DFT results

KSmMgCl$_6$ (space group P-31c) was studied in r²SCAN+rVV10, where its volume of the conventional unit cell (18 atoms) equals 520.9 Å³. Within HSE, MgHg$_2$Cd$_2$S$_5$ (space group Imm2) is found to have a cell volume of 501.6 Å³ and a number of atoms in the cell of 20. Within GGA-PBEsol, Al2B2P3N (space group P3m1) is found to have a volume of the unit cell (8 atoms) of 105.4 Å³. Nb3CoAl3Si2 (space group P-62m) was studied in DFT-LDA, where its unit cell volume equals 127.8 Å³ and its number of atoms in the cell equals 9. Within GGA-PBEsol, Hf$_3$ZrN$_4$ (space group C2/c) is found to have a unit cell volume of 366.2 Å³ and a number of formula units Z of 4. Within r²SCAN, platinum (Pt) (space group Fm-3m) is found to have a unit cell volume (4 atoms) of 61.17 Å³. BaNbMnBi2 (space group I-4m2) was studied in SevenNet-0 (machine-learned potential), where its volume of the conventional unit cell (Z = 2) equals 287.3 Å³. Within r²SCAN, ZrPtGe (space group Pnma) is found to have a cell volume V of 205.6 Å³ and a number of formula units Z of 4. RbSrBr$_3$ (space group Cmcm) was studied in r²SCAN, where its volume of the unit cell equals 746.0 Å³, its number of atoms in the cell equals 20 and its volume per atom equals 37.30 Å³. Within PET-OMAD-S (machine-learned potential), GaB$_2$N$_2$P (space group I-4m2) is found to have a unit cell volume (Z = 2) of 114.6 Å³. Within LAK, NiCu$_2$ (space group Fm-3m) is found to have a unit cell volume (Z = 4) of 169.8 Å³ and a volume per atom of 14.15 Å³. Ti$_2$PtCuAl$_2$ (space group P-6m2) was studied in optB88-vdW, where its unit-cell volume (Z = 1) equals 90.74 Å³ and its volume per atom equals 15.12 Å³. ScGa$_2$N$_3$ (space group Immm) was studied in GGA-PBEsol, where its unit cell volume equals 121.0 Å³ and its number of atoms in the cell equals 12. Within r²SCAN, Ba$_3$BeO$_4$ (space group R-3c) is found to have a volume of the conventional unit cell (hexagonal axes) of 844.3 Å³ and a number of atoms in the cell of 48. Within GGA-PBE, Y$_3$AlN$_4$ (space group C2/m) is found to have a cell volume V (16 atoms) of 213.4 Å³ and a volume per atom of 13.34 Å³. Within MS2, WRu$_2$Co (space group P4/mmm) is found to have a volume of the conventional unit cell (4 atoms) of 51.77 Å³. aluminium phosphide (AlP) (space group P-6m2) was studied in r²SCAN, where its unit cell volume (2 atoms) equals 33.38 Å³ and its volume per atom equals 16.69 Å³. Within r²SCAN, Cd$_6$ZnTe$_7$ (space group R3m) is found to have a volume of the conventional unit cell (hexagonal axes, Z = 3) of 1440 Å³ and a volume per atom of 34.28 Å³. inverse spinel NFO (space group P4$_1$22) was studied in r²SCAN+U, where its cell volume equals 291.8 Å³ and its number of formula units Z equals 4. Within GGA-PBEsol, RbMgTlF$_4$ (space group I4mm) is found to have a unit cell volume (Z = 2) of 226.8 Å³. Within r²SCAN+D3(BJ), CdHg2ZnTeS3 (space group Amm2) is found to have a conventional cell volume (16 atoms) of 414.9 Å³. Zr$_4$CrS$_4$ (space group I4/m) was studied in MACE-MPA-0 (machine-learned potential), where its volume of the conventional unit cell equals 344.9 Å³ and its number of formula units Z equals 2. Within GGA-PBEsol, KMgBiI$_6$ (space group P312) is found to have a cell volume (Z = 1) of 386.7 Å³. Within BKS (force field), α-cristobalite SiO2 (space group P41212) is found to have a volume of the conventional unit cell of 158.2 Å³, a number of atoms in the cell of 12 and a volume per atom of 13.18 Å³. Within r²SCAN, SrBi$_2$In$_2$O$_7$ (space group R32) is found to have a cell volume (hexagonal axes, 36 atoms) of 697.3 Å³. CaSiAs2 (space group I-42d) was studied in r²SCAN, where its conventional cell volume equals 386.6 Å³ and its number of formula units Z equals 4. Within r²SCAN, Pd$_2$AgCuIn (space group R3m) is found to have a unit-cell volume (hexagonal axes, 15 atoms) of 242.1 Å³. Co$_5$Ag$_6$Cu (space group P3m1) was studied in GGA-PBE, where its unit-cell volume (Z = 1) equals 175.4 Å³. Within r²SCAN+rVV10, TiSn$_2$S$_4$Se$_2$ (space group P-3m1) is found to have a unit-cell volume (Z = 1) of 206.6 Å³. Within r²SCAN, BeSnP2 (space group I-42d) is found to have a volume of the conventional unit cell (16 atoms) of 317.9 Å³. Within GGA-PBEsol, sodium indate (NaInO$_2$) (space group R-3m) is found to have a volume of the conventional unit cell (hexagonal axes, 12 atoms) of 149.5 Å³. BSe (space group R3m) was studied in r²SCAN+D3(BJ), where its cell volume V (hexagonal axes) equals 194.7 Å³, its number of formula units Z equals 6 and its volume per atom equals 16.22 Å³.